DFT results

Within r2SCAN+rVV10 shifted to the HSE06 gap, KTlPdBr₆ [C2] is found to have a calculated onset above band gap of 0.25 eV, an onset of direct absorption at 10 per μm of 2.90 eV, a direct absorption at 589 nm of 0.00 per μm and an efficiency of an ideal solar cell 0.5 μm thick by direct absorption of 14.7 %. K₂EuTa₅O₁₅ [Pbam] was studied in r2SCAN shifted to the HSE06 gap, where its calculated onset above band gap equals 0.18 eV, its onset of direct absorption at 10 per μm equals 5.91 eV, its direct absorption at 589 nm equals 0.00 per μm and its efficiency of an ideal solar cell 0.5 μm thick by direct absorption equals 11.6 %. Within r2SCAN shifted to the HSE06 gap, Na₃Y₂US₆ [C2/m] is found to have a calculated onset above band gap of 0.01 eV, an onset of direct absorption at 10 per μm of 1.59 eV, a direct absorption at 589 nm of 4.7 per μm and an efficiency of an ideal solar cell 0.5 μm thick by direct absorption of 32.2 %. Within r2SCAN+rVV10 shifted to the HSE06 gap, KCeTe2 [R-3m] is found to have a calculated onset above band gap of 0.74 eV, an onset of direct absorption at 10 per μm of 3.66 eV, a direct absorption at 589 nm of 0.00 per μm and an efficiency of an ideal solar cell 0.5 μm thick by direct absorption of 6.3 %. Within r2SCAN+rVV10 shifted to the HSE06 gap, CdSnAsP [I2₁2₁2₁] is found to have a calculated onset above band gap of 0.10 eV, an onset of direct absorption at 10 per μm of 2.03 eV, a direct absorption at 589 nm of 12 per μm and an efficiency of an ideal solar cell 0.5 μm thick by direct absorption of 22.3 %. Within r2SCAN+rVV10 shifted to the HSE06 gap, Fr₂Pd₃Te₄ [Fmmm] is found to have a calculated onset above band gap of 0.32 eV, an onset of direct absorption at 10 per μm of 1.95 eV, a direct absorption at 589 nm of 24 per μm and an efficiency of an ideal solar cell 0.5 μm thick by direct absorption of 22.9 %. CaScAsO [Pmma] was studied in r2SCAN shifted to the HSE06 gap, where its calculated onset above band gap equals 0.13 eV, its direct absorption at 589 nm equals 8.0 per μm and its efficiency of an ideal solar cell 0.5 μm thick by direct absorption equals 12.1 %. K₂Zn₂MnS₄ [C2/m] was studied in r2SCAN shifted to the HSE06 gap, where its calculated onset above band gap equals 0.93 eV, its onset of direct absorption at 10 per μm equals 4.44 eV, its direct absorption at 589 nm equals 0.00 per μm and its efficiency of an ideal solar cell 0.5 μm thick by direct absorption equals 1.2 %.